Simulation summary

| crystal | symmetry | functional | result |
|---|---|---|---|
| monoclinic Y<sub>2</sub>Ag<sub>2</sub>SeS<sub>3</sub> | #8 | PET-OMAD-S (machine-learned potential) | unit cell volume 370.3 Å³; number of formula units Z 2 |
| Mg4AlSe5 | I4/mmm | PET-OMAD-S (machine-learned potential) | unit cell volume 401.2 Å³; number of atoms in the cell 20; volume per atom 20.06 Å³ |